Formula  Space group  Theory  Remark  Result
In$_2$AlP$_2$As  P3m1  GFN1-xTB (tight binding)  -  volume of the conventional unit cell (Z = 1) 148.7 Å³
MgZrNi$_4$  F$\bar{4}$3m  hybrid DFT (HSE06)  -  unit cell volume (Z = 4) 314.4 Å³
TiSCl  Pmmn  r2SCAN+rVV10  -  volume of the conventional unit cell 120.9 Å³; number of formula units Z 2; volume per atom 20.15 Å³
RbHfTaO$_5$  C2/m  DFT (r2SCAN)  -  unit cell volume 507.2 Å³; number of formula units Z 4
YThFe$_4$  F$\bar{4}$3m  DFT (r2SCAN)  -  unit cell volume 405.4 Å³; number of atoms in the cell 24
Ti$_2$TaCu$_3$  P2/m  hybrid DFT (HSE06)  -  unit-cell volume 87.22 Å³; number of formula units Z 1
Sr$_2$HfZrO$_6$  I4/m  DFT-PBE  -  volume of the conventional unit cell 281.1 Å³; number of formula units Z 2
Cd$_6$Ag$_2$Ga  P$\bar{3}$m1  PET-MAD-S 1.6 (machine-learned potential)  -  conventional cell volume 179.5 Å³; number of atoms in the cell 9
Y$_6$Sc$_2$CN  P4/mmm  OFR2  -  cell volume V (Z = 1) 239.4 Å³
Be$_2$ZnTe$_3$  Cc  DFT (r2SCAN)  -  volume of the conventional unit cell (24 atoms) 587.4 Å³
elemental selenium  C2/c  PET-OMat-S+D3(BJ) (machine-learned potential)  -  unit-cell volume (64 atoms) 1802 Å³
Sc$_4$As$_2$Se$_3$  C2/m  BEEF-vdW  -  cell volume 426.9 Å³; number of formula units Z 2
PdNiCl$_6$  R$\bar{3}$  DFT (r2SCAN)  not the ground state  cell volume (hexagonal axes, 24 atoms) 492.9 Å³
GaAl$_3$N$_4$  Imm2  DFT-PBEsol  -  unit cell volume 161.8 Å³; number of formula units Z 2
GeBi$_2$In$_2$Te$_7$  P$\bar{3}$m1  rev-vdW-DF2  -  unit cell volume 383.1 Å³; number of formula units Z 1
Ga2SeS  P-3m1  CHGNet 0.3.0+D3(BJ) (machine-learned potential)  -  cell volume V (8 atoms) 178.5 Å³
HfMnGa$_2$  P4/mmm  DFT (r2SCAN)  -  volume of the unit cell (Z = 1) 65.56 Å³
lead diiodide  Cccm  r2SCAN+rVV10  -  cell volume 1038 Å³; number of atoms in the cell 24; volume per atom 43.23 Å³
HfTi$_4$N$_5$  Immm  DFT-PBEsol  -  conventional cell volume 195.4 Å³; number of atoms in the cell 20
PbZnSe$_2$  P$\bar{6}$m2  rVV10  -  conventional cell volume (Z = 2) 252.9 Å³
indium(II) telluride-II  -  PBE+D3  -  unit cell volume 242.2 Å³; number of formula units Z 4; volume per atom 30.28 Å³
HfZrTi$_{10}$  P$\bar{6}$m2  DFT (r2SCAN)  -  unit cell volume 219.0 Å³; number of atoms in the cell 12; volume per atom 18.25 Å³
AlGaP$_2$  P$\bar{4}$m2  PBEsol+D3  -  unit cell volume (4 atoms) 81.12 Å³
t-tellurium  -  r2SCAN+D4  -  volume of the conventional unit cell (3 atoms) 103.8 Å³; volume per atom 34.59 Å³